Computed values

formula & symmetry & method & result \\
\hline
Au$_6$MnSn & P4/mmm, #123 & r2SCAN & Mn-projected spin moment magnitude from a calculation with spin-orbit coupling 4.37 Bohr magnetons \\
CoRh9Ir2 & P4/mmm & r2SCAN & Co-projected spin moment magnitude from a calculation with spin-orbit coupling 2.22 Bohr magnetons \\
FePt$_2$Rh & P4/mmm, #123 & r2SCAN & Fe-projected spin moment magnitude from a calculation with spin-orbit coupling 3.31 Bohr magnetons; Rh-projected spin moment magnitude from a calculation with spin-orbit coupling 0.93 Bohr magnetons; Pt-projected spin moment magnitude from a calculation with spin-orbit coupling 0.42 Bohr magnetons; net spin moment with SOC 4.92 μB per formula unit \\
AgPuS$_4$Ti & Imma, #74 & r2SCAN & Pu-projected spin moment magnitude from a calculation with spin-orbit coupling 4.28 Bohr magnetons; Ti-projected spin moment magnitude from a calculation with spin-orbit coupling 0.32 Bohr magnetons; net spin moment with SOC 4.84 μB per formula unit \\
Li$_5$O$_5$Pt & C2/m, #12 & r2SCAN & Pt-projected spin moment magnitude from a calculation with spin-orbit coupling 0.16 Bohr magnetons; O-projected spin moment magnitude from a calculation with spin-orbit coupling 0.04 Bohr magnetons; net spin moment with SOC 0.45 μB per formula unit \\
CoFe$_2$Pt & P4/mmm, #123 & r2SCAN & Fe-projected spin moment magnitude from a calculation with spin-orbit coupling 3.18 Bohr magnetons; Co-projected spin moment magnitude from a calculation with spin-orbit coupling 1.97 Bohr magnetons \\
Cs$_2$FI$_5$Pa & I4mm, #107 & r2SCAN+rVV10 & Pa-projected spin moment magnitude from a calculation with spin-orbit coupling 0.71 Bohr magnetons \\
Bi$_2$La$_2$Y & P4/mbm, #127 & r2SCAN+rVV10 & La-projected spin moment magnitude from a calculation with spin-orbit coupling 0.21 Bohr magnetons \\
MnRu2Ir5 & I4/mmm & r2SCAN & Mn-projected spin moment magnitude from a calculation with spin-orbit coupling 3.48 Bohr magnetons; Ru-projected spin moment magnitude from a calculation with spin-orbit coupling 0.13 Bohr magnetons; net spin moment with SOC 2.80 μB per formula unit \\
Na4CuPoO6 & C2/c & r2SCAN+U & Cu-projected spin moment magnitude from a calculation with spin-orbit coupling 0.66 Bohr magnetons; net spin moment with SOC 1.00 μB per formula unit \\
Al$_2$Ir$_3$Mn & P$\bar{3}$m1, #164 & r2SCAN & Mn-projected spin moment magnitude from a calculation with spin-orbit coupling 3.78 Bohr magnetons \\
NpHTeI & R3m & r2SCAN+rVV10 & Np-projected spin moment magnitude from a calculation with spin-orbit coupling 2.82 Bohr magnetons; Te-projected spin moment magnitude from a calculation with spin-orbit coupling 0.29 Bohr magnetons; net spin moment with SOC 2.93 μB per formula unit \\
RhPt12Sn3 & P4/mmm & r2SCAN & Rh-projected spin moment magnitude from a calculation with spin-orbit coupling 1.11 Bohr magnetons; net spin moment with SOC 2.50 μB per formula unit \\
Ba$_4$Mn$_2$O$_{10}$Pt & Cmce, #64 & r2SCAN+U & Mn-projected spin moment magnitude from a calculation with spin-orbit coupling 2.47 Bohr magnetons \\
InPtRhZn & F$\bar{4}$3m, #216 & r2SCAN & Rh-projected spin moment magnitude from a calculation with spin-orbit coupling 0.14 Bohr magnetons; net spin moment with SOC 0.19 μB per formula unit \\
InPdU & P$\bar{6}$2m, #189 & r2SCAN & U-projected spin moment magnitude from a calculation with spin-orbit coupling 2.32 Bohr magnetons \\
PuS$_4$Th & P4/mmm, #123 & r2SCAN & Pu-projected spin moment magnitude from a calculation with spin-orbit coupling 3.97 Bohr magnetons \\
Ba$_2$S$_8$U$_3$ & C2/m, #12 & r2SCAN+rVV10 & U-projected spin moment magnitude from a calculation with spin-orbit coupling 1.78 Bohr magnetons; net spin moment with SOC 5.66 μB per formula unit \\
Au$_6$MnPd$_3$ & P$\bar{1}$, #2 & r2SCAN & Mn-projected spin moment magnitude from a calculation with spin-orbit coupling 4.30 Bohr magnetons \\
AlIrTiV & F$\bar{4}$3m, #216 & r2SCAN & Ti-projected spin moment magnitude from a calculation with spin-orbit coupling 0.18 Bohr magnetons; V-projected spin moment magnitude from a calculation with spin-orbit coupling 2.28 Bohr magnetons; net spin moment with SOC 3.00 μB per formula unit \\
BiCo$_2$Sc$_5$ & I4/mcm, #140 & r2SCAN & Co-projected spin moment magnitude from a calculation with spin-orbit coupling 0.89 Bohr magnetons \\
CmPtP & P-6m2 & r2SCAN & absolute local spin moment on curium including SOC 6.71 Bohr magnetons; net spin moment with SOC 6.98 μB per formula unit \\
Hf3FeRu2 & P4/mmm & r2SCAN & Fe-projected spin moment magnitude from a calculation with spin-orbit coupling 1.19 Bohr magnetons \\
NbTaTe$_4$ & P$\bar{6}$m2, #187 & r2SCAN+rVV10 & Ta-projected spin moment magnitude from a calculation with spin-orbit coupling 0.42 Bohr magnetons; Nb-projected spin moment magnitude from a calculation with spin-orbit coupling 0.57 Bohr magnetons; net spin moment with SOC 1.53 μB per formula unit \\